Simulation summary

Ge1 Hf1 Ni1 (#216) (-3.6% (001) biaxial strain, out-of-plane dimension fixed) was studied in DFT-PBEsol, where its mean nearest-neighbour (NN) spacing equals 2.444 Å, its shortest Ni nearest-neighbour distance equals 2.444 Å and its longest Ni bond length in the first coordination shell equals 2.444 Å. Within DFT-PBEsol, Ag1 Ni1 Rh2 (#139) (with the lattice vectors of NiAgCu$_2$) is found to have a mean nearest-neighbour (NN) spacing of 2.580 Å and a mean distance between the rhodium site and the 12 closest atoms of 2.598 Å. hexagonal TaB$_2$ (+1.8% [1-100]/[0001] shear strain) was studied in DFT-PBEsol, where its mean nearest-neighbour (NN) spacing equals 1.988 Å, its shortest B nearest-neighbour distance equals 1.781 Å and its longest B bond length in the first coordination shell equals 1.782 Å. Within DFT-PBEsol, ordered Mg$_{0.5}$Zn$_{0.5}$Te (#115) (+1% (001) biaxial strain, out-of-plane dimension fixed) is found to have a mean nearest-neighbour (NN) spacing of 2.698 Å, a shortest Te nearest-neighbour distance of 2.668 Å and a longest Te bond length in the first coordination shell of 2.789 Å.